an independent-particle absorption spectrum (r2SCAN, shifted to HSE06's gap) gives Pb₂HfTiO₆ (#146) a calculated optical absorption edge minus bandgap of 0.64 eV, an optical birefringence at 589 nm of 0.080 and a refractive index n (λ = 589 nm) of 2.06.